Calculated properties

| crystal | symmetry | theory | result |
|---|---|---|---|
| Al₂In₂ScYN₆ | Pm | DFT (r2SCAN) | volume of the unit cell 136.0 Å³; number of atoms in the cell 12 |
| Pt₇Hf | I4/mmm | DFT (r2SCAN) | cell volume (Z = 2) 251.6 Å³ |
| KCuFeF6 | P4/nmm | r2SCAN+U | unit cell volume 251.5 Å³; number of atoms in the cell 18; volume per atom 13.97 Å³ |
| TiTaO4 | Cmm2 | DFT (PBEsol) | volume of the unit cell 666.0 Å³; number of atoms in the cell 60 |
| Cs2AgSbCl6 double perovskite | Fm-3m | HSE06+D3 | unit-cell volume (Z = 4) 1192 Å³; volume per atom 29.80 Å³ |
| Al₂MgGeP₄ | Pc | DFT (r2SCAN) | unit cell volume (Z = 2) 340.8 Å³; volume per atom 21.30 Å³ |
| Se | Cmme | DFT (LDA) | unit cell volume (8 atoms) 213.8 Å³ |
| MoTiCaO₆ | P312 | DFT (PBEsol) | cell volume 112.2 Å³; number of formula units Z 1; volume per atom 12.47 Å³ |
| wurtzite CdS | P63mc | Stillinger-Weber (force field) | unit-cell volume (4 atoms) 99.33 Å³; volume per atom 24.83 Å³ |
| TiRuNb2O8 | C222 | DFT (PBEsol) | unit cell volume (Z = 2) 274.9 Å³ |
| Ni₂Y₇Te₂ | Imm2 | DFT (r2SCAN) | unit-cell volume (22 atoms) 587.0 Å³ |
| Al₃In₂N₃P₂ | R3m | DFT (r2SCAN) | unit cell volume (hexagonal axes) 478.6 Å³; number of formula units Z 3 |
| SnSiP₂ | I-42d | r2SCAN+SOC | volume of the conventional unit cell 347.0 Å³; number of atoms in the cell 16 |
| Sn₃TiO₈ | Immm | hybrid DFT (HSE06) | volume of the unit cell (Z = 2) 279.0 Å³ |
| NaFeS2 | I-42d | DFT (r2SCAN) | unit cell volume (16 atoms) 363.9 Å³ |
| Al₂PtEu | Cmcm | MACE-MPA-0 (machine-learned potential) | unit-cell volume 328.6 Å³; number of atoms in the cell 16 |
| MgLiP | P4/nmm | hybrid DFT (HSE06) | unit-cell volume (6 atoms) 94.61 Å³; volume per atom 15.77 Å³ |
| MgInAlSe4 | I-4 | BLYP | cell volume 419.9 Å³; number of atoms in the cell 14; volume per atom 29.99 Å³ |
| Cs2Se | P63/mmc | DFT (PBE) | cell volume V 262.9 Å³; number of atoms in the cell 6; volume per atom 43.81 Å³ |
| SnCdP₂ | P-4m2 | SevenNet-0 (machine-learned potential) | conventional cell volume (Z = 1) 105.4 Å³ |
| Y₄Se₃S | Pm-3m | r2SCAN-L | volume of the conventional unit cell 184.8 Å³; number of formula units Z 1 |
| AlIn₃Sb₄ | R3m | PET-OMAD-S+D3(BJ) (machine-learned potential) | cell volume (hexagonal axes) 767.7 Å³; number of formula units Z 3 |
| VTaSi₂AsP | P4mm | GAM | cell volume 81.96 Å³; number of formula units Z 1; volume per atom 13.66 Å³ |
| InAuPdHf | Imm2 | DFT (PBEsol) | unit cell volume 143.6 Å³; number of atoms in the cell 8 |